We ran r2SCAN+SOC on electrons in BiScS3 (space group P21/m) (remark: The undoped crystal's own electrons and holes change the coefficient by 10 μV/K or more up to 10¹⁸ per cm³ at 900 K, and the second set's often at heavier doping and lower temperature too. Those values hang on the gap, and on giving electrons and holes the same relaxation time. r2SCAN usually makes a gap too narrow. HSE06 gives these bands a gap of 1.39 eV) and found that its S (900 K, doping 1e+18 cm⁻³) is -566 μV/K, its S (900 K, doping 1e+19 cm⁻³) is -449 μV/K, its S (900 K, doping 1e+20 cm⁻³) is -252 μV/K and its S (900 K, doping 1e+21 cm⁻³) is -59 μV/K.

We ran r2SCAN meta-GGA on Ca₂O₅Sb₂ (space group Pnma, no. 62) and found that its E_form is -2.32 eV per atom.

We ran r2SCAN meta-GGA on AuInNb₄ (space group Cmmm, no. 65) and found that its T_c (μ* = 0.10) is 1.4 K and its T_c (μ* = 0.16) is 0.29 K.

We ran r2SCAN+rVV10 on As₅Ca₈Cl (space group I4̄, no. 82) and found that its electron effective mass in the ab plane is 2.1 m_e and its effective electron mass in the c direction is 0.31 m_e.